Simulation summary

Task: estimate the r2SCAN+rVV10 shifted to the HSE06 gap result for AuAgH$_2$F$_8$ (#12).
Answer: calculated absorption edge offset above E$_g$ 0.05 eV, direct absorption onset at α = 10 μm⁻¹ 2.04 eV and ideal solar conversion efficiency of a 0.5 micron thick PV cell without phonon-assisted absorption 20.0 %

Task: estimate the r2SCAN shifted to the HSE06 gap result for ZnScAlS4 (Imma).
Answer: calculated absorption edge offset above E$_g$ 0.58 eV, direct absorption onset at α = 10 μm⁻¹ 3.53 eV, direct absorption coefficient at 589 nm 0.00 per μm and ideal solar conversion efficiency of a 0.5 micron thick PV cell without phonon-assisted absorption 9.3 %

Task: estimate the r2SCAN+rVV10 shifted to the HSE06 gap result for CsEuTaS4 (P21/m).
Answer: calculated absorption edge offset above E$_g$ 0.04 eV, direct absorption onset at α = 10 μm⁻¹ 2.54 eV, direct absorption coefficient at 589 nm 0.00 per μm and ideal solar conversion efficiency of a 0.5 micron thick PV cell without phonon-assisted absorption 18.5 %

Task: estimate the r2SCAN+U+rVV10 shifted to the HSE06 gap result for Sn$_2$MnCsCl$_8$ (#2).
Answer: calculated absorption edge offset above E$_g$ 0.02 eV, direct absorption onset at α = 10 μm⁻¹ 3.14 eV, direct absorption coefficient at 589 nm 2.5 per μm and ideal solar conversion efficiency of a 0.5 micron thick PV cell without phonon-assisted absorption 22.3 %

Task: estimate the r2SCAN shifted to the HSE06 gap result for TaU$_2$S$_6$ (#14).
Answer: calculated absorption edge offset above E$_g$ 0.19 eV, direct absorption onset at α = 10 μm⁻¹ 0.75 eV, direct absorption coefficient at 589 nm 13 per μm and ideal solar conversion efficiency of a 0.5 micron thick PV cell without phonon-assisted absorption 15.2 %

Task: estimate the r2SCAN+rVV10 shifted to the HSE06 gap result for ordered HgI$_{0.5}$Br$_{1.5}$ (#25).
Answer: calculated absorption edge offset above E$_g$ 0.18 eV, direct absorption onset at α = 10 μm⁻¹ 3.09 eV, direct absorption coefficient at 589 nm 0.86 per μm and ideal solar conversion efficiency of a 0.5 micron thick PV cell without phonon-assisted absorption 19.5 %

Task: estimate the r2SCAN+rVV10 shifted to the HSE06 gap result for CuAg$_2$RbSe$_2$ (#58).
Answer: calculated absorption edge offset above E$_g$ 0.60 eV, direct absorption onset at α = 10 μm⁻¹ 2.14 eV, direct absorption coefficient at 589 nm 8.5 per μm and ideal solar conversion efficiency of a 0.5 micron thick PV cell without phonon-assisted absorption 15.0 %

Task: estimate the r2SCAN+rVV10 shifted to the HSE06 gap result for C24H18Cl4Mn2N12 (P-1).
Answer: calculated absorption edge offset above E$_g$ 0.03 eV, direct absorption onset at α = 10 μm⁻¹ 4.68 eV, direct absorption coefficient at 589 nm 0.00 per μm and ideal solar conversion efficiency of a 0.5 micron thick PV cell without phonon-assisted absorption 9.4 %

Task: estimate the r2SCAN shifted to the HSE06 gap result for Ga$_3$AgAs$_2$Se$_2$ (#115).
Answer: calculated absorption edge offset above E$_g$ 0.04 eV, direct absorption onset at α = 10 μm⁻¹ 2.68 eV, direct absorption coefficient at 589 nm 9.3 per μm and ideal solar conversion efficiency of a 0.5 micron thick PV cell without phonon-assisted absorption 28.2 %

Q: What does r2SCAN shifted to the HSE06 gap give for Sc3MoN4 (P2/c)?
A: The calculated absorption edge offset above E$_g$ is 0.44 eV, the direct absorption onset at α = 10 μm⁻¹ is 1.77 eV, the direct absorption coefficient at 589 nm is 62 per μm and the ideal solar conversion efficiency of a 0.5 micron thick PV cell without phonon-assisted absorption is 20.3 %.

Q: What does r2SCAN+U+rVV10 shifted to the HSE06 gap give for WMo2Br12 (P-31m)?
A: The calculated absorption edge offset above E$_g$ is 0.03 eV, the direct absorption onset at α = 10 μm⁻¹ is 1.55 eV, the direct absorption coefficient at 589 nm is 23 per μm and the ideal solar conversion efficiency of a 0.5 micron thick PV cell without phonon-assisted absorption is 32.0 %.

Q: What does r2SCAN shifted to the HSE06 gap with spin–orbit coupling give for Cs2US2Br4 (C2/m)?
A: The calculated absorption edge offset above E$_g$ is 0.07 eV, the direct absorption onset at α = 10 μm⁻¹ is 3.27 eV, the direct absorption coefficient at 589 nm is 0.00 per μm and the ideal solar conversion efficiency of a 0.5 micron thick PV cell without phonon-assisted absorption is 14.9 %.

Q: What does r2SCAN shifted to the HSE06 gap with spin–orbit coupling give for Rb4Cd2PbSn (Amm2)?
A: The calculated absorption edge offset above E$_g$ is 0.29 eV, the direct absorption onset at α = 10 μm⁻¹ is 1.46 eV, the direct absorption coefficient at 589 nm is 58 per μm and the ideal solar conversion efficiency of a 0.5 micron thick PV cell without phonon-assisted absorption is 10.2 %.

Task: estimate the r2SCAN+rVV10 shifted to the HSE06 gap result for Cs2FeAlSe4 (C2).
Answer: calculated absorption edge offset above E$_g$ 0.10 eV, direct absorption onset at α = 10 μm⁻¹ 2.69 eV, direct absorption coefficient at 589 nm 0.00 per μm and ideal solar conversion efficiency of a 0.5 micron thick PV cell without phonon-assisted absorption 11.4 %

Q: What does r2SCAN+rVV10 shifted to the HSE06 gap give for RbAsSe$_2$ (#15)?
A: The calculated absorption edge offset above E$_g$ is 0.13 eV, the direct absorption onset at α = 10 μm⁻¹ is 2.72 eV, the direct absorption coefficient at 589 nm is 0.00 per μm and the ideal solar conversion efficiency of a 0.5 micron thick PV cell without phonon-assisted absorption is 11.6 %.

Task: estimate the r2SCAN+rVV10 shifted to the HSE06 gap result for SnCsI$_3$ (#127).
Answer: calculated absorption edge offset above E$_g$ 0.16 eV, direct absorption onset at α = 10 μm⁻¹ 1.82 eV, direct absorption coefficient at 589 nm 19 per μm and ideal solar conversion efficiency of a 0.5 micron thick PV cell without phonon-assisted absorption 21.2 %

Q: What does r2SCAN shifted to the HSE06 gap give for RuLaSr$_2$O$_6$ (#14)?
A: The calculated absorption edge offset above E$_g$ is 0.44 eV, the direct absorption onset at α = 10 μm⁻¹ is 3.12 eV, the direct absorption coefficient at 589 nm is 0.00 per μm and the ideal solar conversion efficiency of a 0.5 micron thick PV cell without phonon-assisted absorption is 4.4 %.

Q: What does r2SCAN+rVV10 shifted to the HSE06 gap give for YTlOSe (#129)?
A: The calculated absorption edge offset above E$_g$ is 0.68 eV, the direct absorption onset at α = 10 μm⁻¹ is 2.48 eV, the direct absorption coefficient at 589 nm is 4.6 per μm and the ideal solar conversion efficiency of a 0.5 micron thick PV cell without phonon-assisted absorption is 16.2 %.

Task: estimate the r2SCAN+rVV10 shifted to the HSE06 gap result for C$_{17}$H$_{14}$Cl$_2$O$_3$ (#2).
Answer: calculated absorption edge offset above E$_g$ 0.02 eV, direct absorption onset at α = 10 μm⁻¹ 2.78 eV, direct absorption coefficient at 589 nm 0.00 per μm and ideal solar conversion efficiency of a 0.5 micron thick PV cell without phonon-assisted absorption 5.9 %

Task: estimate the r2SCAN shifted to the HSE06 gap result for IrGaLaO$_6$ (#163).
Answer: calculated absorption edge offset above E$_g$ 0.24 eV, direct absorption onset at α = 10 μm⁻¹ 2.20 eV, direct absorption coefficient at 589 nm 3.9 per μm and ideal solar conversion efficiency of a 0.5 micron thick PV cell without phonon-assisted absorption 19.0 %

Task: estimate the r2SCAN+rVV10 shifted to the HSE06 gap result for ordered Ba$_{0.8}$Sr$_{0.2}$Te (#139).
Answer: calculated absorption edge offset above E$_g$ 0.40 eV, direct absorption onset at α = 10 μm⁻¹ 2.94 eV, direct absorption coefficient at 589 nm 0.00 per μm and ideal solar conversion efficiency of a 0.5 micron thick PV cell without phonon-assisted absorption 8.0 %

Q: What does r2SCAN+rVV10 shifted to the HSE06 gap give for Sm$_2$K$_3$SbTe$_6$ (#12) (remark: 4f levels left out)?
A: The calculated absorption edge offset above E$_g$ is 0.12 eV, the direct absorption onset at α = 10 μm⁻¹ is 2.54 eV, the direct absorption coefficient at 589 nm is 0.00 per μm and the ideal solar conversion efficiency of a 0.5 micron thick PV cell without phonon-assisted absorption is 11.7 %.

Q: What does r2SCAN shifted to the HSE06 gap give for OsSc$_4$Cl$_4$ (#15)?
A: The calculated absorption edge offset above E$_g$ is 0.16 eV, the direct absorption onset at α = 10 μm⁻¹ is 2.06 eV, the direct absorption coefficient at 589 nm is 16 per μm and the ideal solar conversion efficiency of a 0.5 micron thick PV cell without phonon-assisted absorption is 27.3 %.

Task: estimate the r2SCAN shifted to the HSE06 gap result for CuPH2Se4 (P1).
Answer: calculated absorption edge offset above E$_g$ 0.17 eV, direct absorption onset at α = 10 μm⁻¹ 2.55 eV, direct absorption coefficient at 589 nm 0.00 per μm and ideal solar conversion efficiency of a 0.5 micron thick PV cell without phonon-assisted absorption 14.1 %

Q: What does r2SCAN+U shifted to the HSE06 gap give for Pd$_3$NiK$_3$O$_8$ (#12)?
A: The calculated absorption edge offset above E$_g$ is 0.06 eV, the direct absorption onset at α = 10 μm⁻¹ is 3.47 eV, the direct absorption coefficient at 589 nm is 0.00 per μm and the ideal solar conversion efficiency of a 0.5 micron thick PV cell without phonon-assisted absorption is 15.6 %.

Task: estimate the r2SCAN+rVV10 shifted to the HSE06 gap result for AgS$_2$O$_6$Cl$_2$ (#2).
Answer: calculated absorption edge offset above E$_g$ 0.06 eV, direct absorption onset at α = 10 μm⁻¹ 2.18 eV, direct absorption coefficient at 589 nm 0.00 per μm and ideal solar conversion efficiency of a 0.5 micron thick PV cell without phonon-assisted absorption 18.0 %

Task: estimate the r2SCAN+rVV10 shifted to the HSE06 gap result for AgK$_5$P$_2$ (#194).
Answer: calculated absorption edge offset above E$_g$ 0.69 eV, direct absorption onset at α = 10 μm⁻¹ 2.34 eV, direct absorption coefficient at 589 nm 5.6 per μm and ideal solar conversion efficiency of a 0.5 micron thick PV cell without phonon-assisted absorption 18.3 %

Task: estimate the r2SCAN shifted to the HSE06 gap result for KCu$_3$O$_{10}$As$_2$ (#12).
Answer: calculated absorption edge offset above E$_g$ 0.58 eV, direct absorption onset at α = 10 μm⁻¹ 2.86 eV, direct absorption coefficient at 589 nm 0.00 per μm and ideal solar conversion efficiency of a 0.5 micron thick PV cell without phonon-assisted absorption 10.8 %

Q: What does r2SCAN+rVV10 shifted to the HSE06 gap give for Bi$_2$Na$_2$KCs$_3$ (#156)?
A: The calculated absorption edge offset above E$_g$ is 0.28 eV, the direct absorption onset at α = 10 μm⁻¹ is 1.69 eV, the direct absorption coefficient at 589 nm is 33 per μm and the ideal solar conversion efficiency of a 0.5 micron thick PV cell without phonon-assisted absorption is 13.6 %.

Task: estimate the r2SCAN+rVV10 shifted to the HSE06 gap result for C8H16Br4S4Sn (Cmcm).
Answer: calculated absorption edge offset above E$_g$ 0.18 eV, direct absorption onset at α = 10 μm⁻¹ 2.73 eV, direct absorption coefficient at 589 nm 0.00 per μm and ideal solar conversion efficiency of a 0.5 micron thick PV cell without phonon-assisted absorption 10.0 %

Task: estimate the r2SCAN+U+rVV10 shifted to the HSE06 gap result for Mo2OCl8 (C2/m).
Answer: calculated absorption edge offset above E$_g$ 0.25 eV and ideal solar conversion efficiency of a 0.5 micron thick PV cell without phonon-assisted absorption 23.9 %

Q: What does r2SCAN+U+rVV10 shifted to the HSE06 gap give for Mn$_2$Tl$_2$Cl$_7$ (#12)?
A: The calculated absorption edge offset above E$_g$ is 0.01 eV, the direct absorption onset at α = 10 μm⁻¹ is 0.88 eV, the direct absorption coefficient at 589 nm is 16 per μm and the ideal solar conversion efficiency of a 0.5 micron thick PV cell without phonon-assisted absorption is 21.7 %.